First-principles data

MgHgZn4Te6 [P3m1] by PBEsol → volume of the unit cell 357.1 Å³, number of formula units Z 1
BiF3 [P63/mmc] by LDA → unit cell volume (8 atoms) 98.32 Å³, volume per atom 12.29 Å³
ordered ZrSi0.5Ge0.5 [Pmmm] by PBE → unit cell volume (4 atoms) 75.48 Å³
Ca3C3Se [P-6m2] by r²SCAN → conventional cell volume 132.9 Å³, number of atoms in the cell 7